DFT results

- trigonal Rh₂Al₂Sn [No. 164]: PBEsol+DMFT electronic heat capacity coefficient 5.200 mJ/(mol K²)
- tetragonal FeIn₅ [No. 140]: PBEsol+DMFT electronic heat capacity coefficient 77.34 mJ/(mol K²)
- orthorhombic PdAgCuS₄ [No. 74]: PBEsol+DMFT electronic heat capacity coefficient 5.817 mJ/(mol K²)
- trigonal LaScPd₂Ga₂ [No. 164], (101̄0) surface plane, 3.8-Å-thick slab: PBEsol+DMFT electronic heat capacity coefficient 16.452 mJ/(mol K²)
- orthorhombic TaVN₂ [No. 36]: PBEsol+DMFT electronic heat capacity coefficient 0.604 mJ/(mol K²)
- orthorhombic Hf₃Ru₆In₂Ga [No. 71]: PBEsol+DMFT electronic heat capacity coefficient 32.30 mJ/(mol K²)
- L12 TiCo₃: PBEsol+DMFT electronic heat capacity coefficient 24.696 mJ/(mol K²)
- orthorhombic Ba₂Cu₃S₅ [No. 65], +3% equibiaxial strain in (001), other strain components zero: PBEsol+DMFT electronic heat capacity coefficient 10.07 mJ/(mol K²)
- orthorhombic CuFe₂S₃ [No. 62], (010) surface plane, 9.6-Å-thick slab: PBEsol+DMFT electronic heat capacity coefficient 17.130 mJ/(mol K²)
- rhombohedral ZrIrNiSn [No. 160]: PBEsol+DMFT electronic heat capacity coefficient 10.324 mJ/(mol K²)
- Mo2Ge [P-3m1]: PBEsol+DMFT electronic heat capacity coefficient 6.408 mJ/(mol K²)
- NbCrN [P4/nmm], +4.5% shear strain between [100] and [001]: PBEsol+DMFT electronic heat capacity coefficient 3.312 mJ/(mol K²)